Calculated properties

1. Ho2SeS2 in Immm: HSE a-axis lattice thermal conductivity at room temperature (BTE, HSE06) 7.09 W/(m·K), BTE-calculated LTC along the b axis at room temperature using HSE06 6.85 W/(m·K), HSE06 lattice thermal conductivity κ_lat in the c direction at room temperature from the phonon Boltzmann equation 3.94 W/(m·K), MFP below which phonons contribute 50% of κ_lat at room temperature (HSE06, BTE) 70.2 nm, isotopically pure mean κL at room temperature (HSE06, BTE) 6.00 W/(m·K), Γ_4ph/Γ_total of heat-carrying modes (300 K, BTE, HSE06) 12.9 %
2. Lu2WO6 in P2/c: HSE a-axis lattice thermal conductivity at room temperature (BTE, HSE06) 4.36 W/(m·K), BTE-calculated LTC along the b axis at room temperature using HSE06 5.06 W/(m·K), HSE06 lattice thermal conductivity κ_lat in the c direction at room temperature from the phonon Boltzmann equation 4.34 W/(m·K), MFP below which phonons contribute 50% of κ_lat at room temperature (HSE06, BTE) 45.6 nm, isotopically pure mean κL at room temperature (HSE06, BTE) 4.51 W/(m·K), Γ_4ph/Γ_total of heat-carrying modes (300 K, BTE, HSE06) 4.8 %
3. Y2Te3 in Fddd: HSE a-axis lattice thermal conductivity at room temperature (BTE, HSE06) 2.43 W/(m·K), BTE-calculated LTC along the b axis at room temperature using HSE06 2.64 W/(m·K), HSE06 lattice thermal conductivity κ_lat in the c direction at room temperature from the phonon Boltzmann equation 2.43 W/(m·K), MFP below which phonons contribute 50% of κ_lat at room temperature (HSE06, BTE) 64.3 nm, isotopically pure mean κL at room temperature (HSE06, BTE) 2.52 W/(m·K), Γ_4ph/Γ_total of heat-carrying modes (300 K, BTE, HSE06) 5.7 %